| formula | symmetry | system | theory | remark | result |
|---|---|---|---|---|---|
| V2WO8 | #35 | biaxially strained by -0.5% in the (001) plane | PBEsol | - | mh* (harmonic average over directions) 1.832 mₑ; elastic strain energy 0.859 meV/atom; average in-plane normal stress (+ tensile, − compressive) -1.979 GPa |
| ordered Mg0.5Hg0.5GeP2 | #82 | -2.4% uniaxial deformation along [001] | r²SCAN | - | mh* (harmonic average over directions) 0.274 mₑ; median optical excitation energy 4.010 eV; elastic strain energy 2.387 meV/atom; tension-positive uniaxial stress -1.347 GPa |
| ScSb3Se4Te2 | - | nanosheet, uniaxially strained in-plane by +1%, normal to a shortest lattice vector | PBEsol | - | mh* (harmonic average over directions) 0.583 mₑ; elastic strain energy 0.509 meV/atom; uniaxial membrane stress (negative in compression) 0.616 N/m |
| CCl2F3I | Cmce | +2.4% uniaxial strain along [001], other dimensions held | rVV10 | - | mh* (harmonic average over directions) 1.322 mₑ; elastic strain energy 0.704 meV/atom; tension-positive uniaxial stress 0.452 GPa |
| Ba2Al2O5 | #121 | - | r²SCAN | doubtful: two programs disagree under PBEsol | mh* (harmonic average over directions) 2.918 mₑ |
| ordered Mg0.25Zn0.5Hg0.25Te | #82 | - | PBEsol | - | mh* (harmonic average over directions) 0.175 mₑ; modulus of rigidity (Hill average) 17.35 GPa; polycrystalline Young's modulus (Hill) 46.01 GPa; single-crystal elastic constant C11 59.30 GPa; single-crystal elastic constant C12 37.32 GPa; single-crystal elastic constant C13 36.55 GPa |
| BaPtH4 | #71 | - | LDA | - | mh* (harmonic average over directions) 0.476 mₑ |
| ordered K2Se0.5Te0.5 | #166 | - | LDA | doubtful | mh* (harmonic average over directions) 2.259 mₑ |
| C10H6Cl2N2S2 | #2 | external pressure of 1 GPa | SCAN+rVV10 | - | mh* (harmonic average over directions) 4.519 mₑ |
| WSSe | #187 | biaxially strained by -1% in the (0001) plane | GFN1-xTB (tight binding) | doubtful: it relaxed to a cell whose proportions differ from the given one's by over 8% | mh* (harmonic average over directions) 1.173 mₑ; elastic strain energy 2.541 meV/atom; average in-plane normal stress (+ tensile, − compressive) -2.306 GPa |
| ordered Zn0.75Hg0.25S | #186 | - | PBEsol | - | mh* (harmonic average over directions) 0.342 mₑ; ΔH_mix relative to ZnS (P63mc) and HgS (P63mc) 10.83 meV/atom |
| Al2Ga2PAs2Sb | P1 | - | PBEsol | - | mh* (harmonic average over directions) 0.170 mₑ; modulus of rigidity (Hill average) 39.34 GPa; polycrystalline Young's modulus (Hill) 99.05 GPa; highest zone-center phonon frequency of the computed cell 396.8 cm^-1; ΔH_mix relative to Ga4PAs2Sb (I-4) and Al4PAs2Sb (I-4) 3.819 meV/atom; ν (Hill average) 0.259 |